Calculated properties

Formula, Space group, Theory, Remark, Total spin moment per formula unit [μB]
BiSbSeS₂, No. 160, r2SCAN+rVV10, -, 0.00
wurtzite-stannite copper cadmium germanium sulfide, -, HSE06+D3, -, 0.00
CuUPO, No. 129, r²SCAN, other calculations of this phase find no net moment, 1.99
Al₈IrRh₇, No. 160, r²SCAN, -, 0.00